| Formula | Space group | Functional | max. k_t² [%] | Largest e_33 over all crystal orientations [C/m²] |
|---|---|---|---|---|
| Ag₃(SeO₄)Cl | P4̄3m | r²SCAN | 2.2 | 0.39 |